Simulation summary

r2SCAN+rVV10, with independent particles run on HgTaSeS [Pc], gap: HSE06 finished: thickness giving an optical density (OD) of 3 at a wavelength of 193 nm = 52 nm, index of refraction of the film at 193 nm = 2.02, k_film(193 nm) = 2.04
r2SCAN, with independent particles run on ordered Ta1.5Nb0.5MoCN2 [P3m1, no. 156], gap: HSE06 finished: thickness giving an optical density (OD) of 3 at a wavelength of 193 nm = 43 nm, index of refraction of the film at 193 nm = 2.55, k_film(193 nm) = 2.39